Calculated properties

DFT-r2SCAN run on La2Pt6ZnB (R-3m, #166) finished: mean interband ε2 from 800 to 2500 nm = 28
DFT-r2SCAN run on modified-fluorite ruthenium oxide finished: reflectance (450 nm) = 19 %, reflectance (550 nm) = 41 %, reflectance (633 nm) = 57 %, reflectance (650 nm) = 59 %